PBE+D3(BJ) run on SnBi₂S₆ (R3, rhombohedral) finished: unit cell volume (hexagonal axes, Z = 3) = 682.0 Å³
r²SCAN run on Heusler Fe₂TiSn (Fm-3m, cubic) finished: unit cell volume = 230.7 Å³, number of formula units Z = 4, volume per atom = 14.42 Å³
r²SCAN run on V₆CO₂ (P-31m, trigonal) finished: unit cell volume (9 atoms) = 95.45 Å³
r2SCAN+rVV10 run on CsMn₂AsPo (Cmcm, orthorhombic) finished: unit cell volume (20 atoms) = 601.2 Å³
r²SCAN run on CaMgPd (Pnma, orthorhombic) finished: unit cell volume (12 atoms) = 268.3 Å³, volume per atom = 22.36 Å³
LDA run on MgZrF6 (Fm-3m) finished: unit cell volume (Z = 4) = 483.9 Å³
r²SCAN run on Al₈Ge (I4/mmm, tetragonal) finished: unit cell volume (Z = 2) = 290.2 Å³, volume per atom = 16.12 Å³
MACE-MPA-0 (machine-learned potential) run on K₂MgTiO₄ (Pmm2, orthorhombic) finished: unit cell volume (8 atoms) = 106.3 Å³